r²SCAN gives Sc₄SiTe (C2/c, #15) a volumetric mass density of 4.29 g/cm3. r²SCAN predicts that FeCoSi (P-3m1, #164) has a volumetric mass density of 7.41 g/cm3, a decomposition energy ΔEd (compound minus competing phases) of 38 meV per atom, a cohesive energy of 5.04 eV per atom and a density of states at the Fermi level of 0.21 per eV per atom.